Computed values

Calculations on Ta2NbCoWMo4 [Cm] with PBEsol+DMFT yield an electronic heat capacity coefficient γ of 29.277 mJ/(mol K²).

With r²SCAN, we obtain for cubic CaCo4Sn12 [Im-3] an energy above hull of 141 meV/atom, a cohesive energy of 3.49 eV/atom, a states at Fermi level of 0.54 per eV per atom, an unenhanced Sommerfeld coefficient of 21.4 mJ/(mol K²), a density of 7.28 g/cm³ and a formation energy with spin-orbit coupling of 0.044 eV/atom.

With r2SCAN+rVV10, we obtain for orthorhombic LiPb2Br6 [Pnnm] an energy above hull of 84 meV/atom, a cohesive energy of 2.86 eV/atom, a states at Fermi level of 0.68 per eV per atom, an unenhanced Sommerfeld coefficient of 14.40 mJ/(mol K²), a density of 5.25 g/cm³ and a formation energy with spin-orbit coupling of -0.949 eV/atom.

With r²SCAN, we obtain for monoclinic Be2Ge2AsP3 [C2] a volume at 300 K of 18.18 Å³/atom, a density at 300 K of 3.78 g/cm³, a static bulk modulus of 87 GPa, a bulk modulus at 0 K of 85 GPa, a bulk modulus at 300 K of 85 GPa and a heat capacity at constant pressure at 300 K of 161.6 J/(mol K).

With PBEsol+DMFT, we obtain for corundum-type V2O3 [R-3c] (uniaxial strain ∥ [0001]: +0.8%) an electronic heat capacity coefficient γ of 75.45 mJ/(mol K²).

With r²SCAN, we obtain for tetragonal YRhGa4Al [P4/mmm] an energy above hull of 76 meV/atom, a cohesive energy of 4.10 eV/atom, a states at Fermi level of 0.26 per eV per atom, an unenhanced Sommerfeld coefficient of 4.20 mJ/(mol K²) and a density of 6.58 g/cm³.

With r²SCAN, we obtain for trigonal LaNiIO6 [P312] an isochoric heat capacity (50 K) of 28.8 J/(mol K), an isochoric heat capacity (100 K) of 70.2 J/(mol K), an isochoric heat capacity (200 K) of 133.2 J/(mol K), an isochoric heat capacity (298 K) of 169.2 J/(mol K), an isochoric heat capacity (600 K) of 207.0 J/(mol K) and an isochoric heat capacity (1000 K) of 217.8 J/(mol K).

With PBEsol+DMFT, we obtain for tetragonal NbAl [P4/nmm] an electronic heat capacity coefficient γ of 4.518 mJ/(mol K²).

Calculations on Fe3Si2 [R-3m] with PBEsol+DMFT yield an electronic heat capacity coefficient γ of 57.10 mJ/(mol K²).

Calculations on orthorhombic Au3GaSi [Cmcm] with r²SCAN yield an energy above hull of 123 meV/atom, a cohesive energy of 3.53 eV/atom, a states at Fermi level of 0.38 per eV per atom, an unenhanced Sommerfeld coefficient of 4.50 mJ/(mol K²), a density of 9.29 g/cm³ and a formation energy with spin-orbit coupling of 0.014 eV/atom.

Calculations on rhombohedral Ru3Co2Ga5 [R-3m] with PBEsol+DMFT yield an electronic heat capacity coefficient γ of 13.32 mJ/(mol K²).

With r2SCAN+rVV10, we obtain for CsK2Te6 [C2/m] an energy above hull of 65 meV/atom, a cohesive energy of 2.64 eV/atom, a states at Fermi level of 0.28 per eV per atom, an unenhanced Sommerfeld coefficient of 6.03 mJ/(mol K²), a density of 4.52 g/cm³ and a formation energy with spin-orbit coupling of -0.679 eV/atom.

Calculations on monoclinic ScSnSbS5 [P21/m] with PET-MAD, harmonic, at constant volume, on a structure that the potential relaxed and DFT didn't yield a harmonic heat capacity at 298 K by a learned potential of 184.0 J/(mol K).

With r²SCAN, we obtain for CdPtF6 [R-3] an isochoric heat capacity (50 K) of 43.2 J/(mol K), an isochoric heat capacity (100 K) of 88.0 J/(mol K), an isochoric heat capacity (200 K) of 140.0 J/(mol K), an isochoric heat capacity (298 K) of 164.8 J/(mol K), an isochoric heat capacity (600 K) of 188.8 J/(mol K) and an isochoric heat capacity (1000 K) of 196.0 J/(mol K).

With r²SCAN, we obtain for rhombohedral Na3Np3PuS8 [R-3m] an energy above hull of 29 meV/atom, a cohesive energy of 4.79 eV/atom, a states at Fermi level of 0.46 per eV per atom, an unenhanced Sommerfeld coefficient of 16.4 mJ/(mol K²), a density of 5.60 g/cm³ and a formation energy with spin-orbit coupling of -1.864 eV/atom.

Calculations on trigonal NbWC [P3m1] with PBEsol+DMFT yield an electronic heat capacity coefficient γ of 2.688 mJ/(mol K²).

With PBEsol+DMFT, we obtain for the (100) facet of tetragonal HfNb2Si2 [P4/mbm] (d_slab = 3.4 Å) an electronic heat capacity coefficient γ of 23.330 mJ/(mol K²).

With r²SCAN, we obtain for monoclinic Sr2Al2Ge2P [C2/m] an energy above hull of 104 meV/atom, a cohesive energy of 3.78 eV/atom, a states at Fermi level of 0.36 per eV per atom, an unenhanced Sommerfeld coefficient of 5.95 mJ/(mol K²) and a density of 3.96 g/cm³.

With r²SCAN, we obtain for Sc3MgZn [Cmcm] an energy above hull of 57 meV/atom, a cohesive energy of 3.19 eV/atom, a states at Fermi level of 0.78 per eV per atom, an unenhanced Sommerfeld coefficient of 9.20 mJ/(mol K²) and a density of 3.46 g/cm³.

Calculations on Ba2Ag3Zn4Sn [P-4m2] with r²SCAN yield an energy above hull of 87 meV/atom, a cohesive energy of 2.44 eV/atom, a states at Fermi level of 0.48 per eV per atom, an unenhanced Sommerfeld coefficient of 11.4 mJ/(mol K²), a density of 6.84 g/cm³ and a formation energy with spin-orbit coupling of -0.256 eV/atom.

When PtBi2 (α) is measured, the linear thermal expansion coefficient is 11 10⁻⁶/K (293 K). Calculations on pyrite-type PtBi2 [Pa-3] with PET-OMAD-S (machine-learned potential) yield a lowest optical phonon at the zone centre (negative if imaginary) of 39.55 cm⁻¹, a mean linear thermal expansion coefficient at 300 K of 10.39 10⁻⁶/K, a mean Grüneisen parameter at 300 K of 1.704, a heat capacity at constant pressure at 300 K of 74.55 J/(mol K) and an entropy at 298.15 K of 141.18 J/(mol K).

Calculations on the (10-10) facet of trigonal Hf2VN3 [P-3m1] (d_slab = 10.8 Å) with PBEsol+DMFT yield an electronic heat capacity coefficient γ of 11.166 mJ/(mol K²).

With r²SCAN, we obtain for rhombohedral Sr6Nb7O21 [R-3] an energy above hull of 4 meV/atom, a cohesive energy of 6.52 eV/atom, a states at Fermi level of 0.22 per eV per atom, an unenhanced Sommerfeld coefficient of 18.0 mJ/(mol K²) and a density of 5.54 g/cm³.

With r²SCAN, we obtain for tetragonal Pd4AgZn5 [P4/mmm] an energy above hull of 15 meV/atom, a cohesive energy of 3.14 eV/atom, a states at Fermi level of 0.25 per eV per atom, an unenhanced Sommerfeld coefficient of 5.9 mJ/(mol K²) and a density of 10.01 g/cm³.